## B2 cadmium oxide
r²SCAN results
bare conduction-electron plasma energy E$_p$: 1.10 eV
lowest plasmon frequency: 8.12 eV
opaque-surface solar absorptance α$_{sol}$: 77 %
luminous transmittance of a 10 nm thick film: 66 %
average imaginary part of the interband relative permittivity (800–2500 nm): 1.2

## TiVCo (Cmcm)
r²SCAN results
bare conduction-electron plasma energy E$_p$: 3.87 eV
unscreened plasma energy (minimum over polarisation directions): 2.80 eV
lowest plasmon frequency: 16.76 eV
opaque-surface solar absorptance α$_{sol}$: 41 %
luminous transmittance of a 10 nm thick film: 17 %
hyperbolic bandwidth: 0.00 eV